Calculated properties

Q: What does DFT (r2SCAN) give for a (111) slab of Sr3Pt2O6 in C2/c (Sr termination above Sr and 2 O, from the bulk band edges)?
A: The surface electron affinity is 0.65 eV.

Q: What does r2SCAN+rVV10 give for K2LaPuS4 in P2/m?
A: The site moments (Pu) is 4.74 μB.

Q: What does r2SCAN+rVV10 give for Nb2CSb2 in R-3m?
A: The electrons per atom (filled shells, Nb 4d) is 4.1, the band centre from the Fermi level (filled shells, Nb 4d) is -3.18 eV, the electrons per atom (filled shells, C 2p) is 3.2, the band centre from the Fermi level (filled shells, C 2p) is -4.63 eV, the electrons per atom (filled shells, Sb 5s) is 1.8 and the band centre from the Fermi level (filled shells, Sb 5s) is -8.89 eV.

Task: estimate the DFT (r2SCAN) result for Rh7Ga in Fm-3m.
Answer: interband ε2 (3 eV) 13 and interband ε2 (5 eV) 5.1